{"formula": "Y₄Rh₃PtSbTe₃", "sg": "R3m", "case": "temperature: 600, bands: hse06, carriers: holes, doping: 19", "xc": "AMSET without the carriers' screening of phonons (r2SCAN's bands fitted to HSE06's, with spin-orbit coupling)", "AMSET hole drift mobility at T = 600 K [cm²/Vs]": 305, "μh (AMSET, 600 K, second-best axis) [cm²/Vs]": 332, "fraction of hole scattering due to polar phonons in the pure crystal at 600 K [%]": 95, "hole POP scattering rate at 600 K (undoped crystal) [per ps]": 22.2, "AMSET carrier mobility at a p-type doping level of 10¹⁹ cm⁻³ and T = 600 K [cm²/Vs]": 212, "AMSET-predicted p-type electrical conductivity at a carrier density of 10¹⁹ cm⁻³ and T = 600 K [S/cm]": 340}
{"formula": "Ga4SnSb2Se", "sg": "I-42m", "xc": "AMSET without the carriers' screening of phonons (r2SCAN's bands fitted to HSE06's, with spin-orbit coupling)", "AMSET hole drift mobility at T = 600 K [cm²/Vs]": 116, "thermoelectric power from AMSET for 10¹⁹ holes/cm³ at 600 K [uV/K]": 348, "μh (AMSET, 600 K, second-best axis) [cm²/Vs]": 109, "hole POP scattering rate at 600 K (undoped crystal) [per ps]": 28.9, "fraction of hole scattering due to polar phonons in the pure crystal at 600 K [%]": 83, "ratio of the maximum p-type power factor along the best axis to the worst-axis power factor at the same carrier concentration (AMSET, 600 K)": 1.0}
{"formula": "CuBS₂", "sg": "I4̄2d", "xc": "AMSET without the carriers' screening of phonons (r2SCAN's bands fitted to HSE06's, with spin-orbit coupling)", "AMSET hole drift mobility at T = 600 K [cm²/Vs]": 33, "p-type PF_max (AMSET, 600 K) [μW/(cm K²)]": 38.0, "thermoelectric power from AMSET for 10¹⁹ holes/cm³ at 600 K [uV/K]": 497, "maximum p-type thermoelectric figure of merit at 600 K (assumed κL)": 0.94, "μh (AMSET, 600 K, second-best axis) [cm²/Vs]": 33, "hole POP scattering rate at 600 K (undoped crystal) [per ps]": 43.2}
{"formula": "hexagonal MoTe₂", "case": "temperature: 600, bands: hse06, carriers: holes, doping: 19", "xc": "AMSET without the carriers' screening of phonons (r2SCAN's bands fitted to HSE06's, with spin-orbit coupling)", "AMSET hole drift mobility at T = 600 K [cm²/Vs]": 89, "μh (AMSET, 600 K, second-best axis) [cm²/Vs]": 122, "fraction of hole scattering due to polar phonons in the pure crystal at 600 K [%]": 88, "hole POP scattering rate at 600 K (undoped crystal) [per ps]": 16.0, "AMSET carrier mobility at a p-type doping level of 10¹⁹ cm⁻³ and T = 600 K [cm²/Vs]": 52, "AMSET-predicted p-type electrical conductivity at a carrier density of 10¹⁹ cm⁻³ and T = 600 K [S/cm]": 84}